DFT results

According to DFT-r2SCAN, C 1s core-level photoemission in C (space group #166) (reference: graphite, in space group 194) has a binding energy from the Fermi level of 284.15 eV, a binding energy shift of -0.25 eV, an initial state part of the shift of -0.01 eV and a screening part of the shift of -0.24 eV.
At the DFT-r2SCAN level, O 1s core-level photoemission in OTi6 (space group #162) (reference: IrO2, in space group 136) shows a binding energy from the Fermi level of 531.80 eV, a binding energy shift of 1.80 eV, an initial state part of the shift of 1.20 eV and a screening part of the shift of 0.59 eV.